Simulation summary

We ran r²SCAN on La2NiCuCd4 (Amm2) and found that its optical reflectivity R at 450 nm is 57 %, its optical reflectivity R at 550 nm is 63 %, its optical reflectivity R at 633 nm is 60 % and its optical reflectivity R at 650 nm is 59 %.

When Ta4Zn5 (I4/mmm, No. 139) is calculated with r²SCAN, the ρλ along the worst axis is 25.5 ×10⁻¹⁶ Ω m².

When BiAlTeCl4 (I-4, No. 82) is calculated with r2SCAN+rVV10, the energy above the hull (EAH) is 10 meV/atom, the atomisation energy per atom is 3.36 eV atom⁻¹, the ρ_calc is 3.93 g/cc and the energy of formation including the spin-orbit interaction is -1.323 eV atom⁻¹.

We ran r2SCAN with spin–orbit coupling on CB electrons in Ca3ZnO4 (P4/mmm, No. 123) and found that its maximum PF/τ at 300 K is 2.6 ×10¹⁰ W/(m K² s), its maximum PF/τ at 600 K is 7.2 ×10¹⁰ W/(m K² s) and its maximum PF/τ at 900 K is 13 ×10¹⁰ W/(m K² s).

We ran r2SCAN+rVV10 shifted to the HSE06 gap on CsLiPaSe3 (Cmcm, No. 63) and found that its theoretical excess of the optical onset over the energy gap is 0.23 eV, its energy at which direct absorption first reaches 10 per micrometre is 4.52 eV, its 589 nm absorption coefficient due to k-conserving transitions is 0.00 per μm and its η_max of an ideal 0.5 μm thick solar cell (direct transitions only) is 8.7 %.

When Rh2Sn(013) surface (Pnma, No. 62) is calculated with r2SCAN+rVV10, the E_surf is 1.86 J/m2.

When CaIn5O8 (F-43m, No. 216) is calculated with r²SCAN, the average Bader volume of Ca is 13.5 Å3, the average Bader volume of In is 13.5 Å3 and the average Bader volume of O is 14.8 Å3.

We ran HSE06 on Ca4NdO(BO3)3 (Cm, No. 8) (remark: 4f levels left out) and found that its theoretical smallest direct gap is 6.12 eV.

When Nb2Fe3Si (P63/mmc, No. 194) is calculated with r²SCAN, the ρ_calc is 7.89 g/cc, the energy relative to competing phases is -13 meV/atom, the atomisation energy per atom is 5.60 eV atom⁻¹ and the DOS at EF is 0.94 per eV per atom.

We ran r²SCAN on ordered MgLaAgSi1.5Ge0.5 (C2, No. 5) and found that its E_f is -0.52 eV atom⁻¹.

We ran r²SCAN on herderite (CaBe(PO4)F) and found that its bulk modulus is 92.0 GPa.

We ran r2SCAN+rVV10 on AgIn3As2S2 (P-4m2) and found that its density of states effective mass for electrons is 0.041 m₀, its conduction band effective density of states Nc at 300 K is 2.1e+17 cm^-3, its E_CB2 − E_CB1 is 1.72 eV, its hole eff. mass is 0.62 m₀, its hole DOS effective mass is 1.3 m₀ and its NV (300 K) is 3.7e+19 cm^-3.

We ran r2SCAN with spin–orbit coupling on p-type conduction in CuGaTeSe (I212121, No. 24) (remark: The undoped crystal's own electrons and holes change the coefficient by 10 μV/K or more up to 10¹⁸ per cm³ at 600 K and up to 10¹⁹ at 900 K, and the second set's often at heavier doping and lower temperature too. Those values, of which some even have their sign reversed, hang on the gap, and on giving electrons and holes the same relaxation time. r2SCAN usually makes a gap too narrow. HSE06 gives these bands a gap of 1.09 eV) and found that its thermopower S with 1e+18 carriers/cm³ at 600 K is 502 uV/K, its thermopower S with 1e+19 carriers/cm³ at 600 K is 382 uV/K, its thermopower S with 1e+20 carriers/cm³ at 600 K is 204 uV/K and its thermopower S with 1e+21 carriers/cm³ at 600 K is 94 uV/K.

When Ba3Au8 (Immm, No. 71) is calculated with r²SCAN, the atomic volume is 26.8 Å³ per atom.

We ran r2SCAN+rVV10 on CoPd5Si3 (I-4m2, No. 119) and found that its atomic volume is 14.5 Å³ per atom.

We ran r2SCAN+rVV10 on AuAsO2 (C2, No. 5) (T = 300 K) and found that its median heat-carrier speed in the least thermally conductive direction is 0.97 km/s and its median τ of heat-carrying phonons along the direction of lowest κ is 12 ps.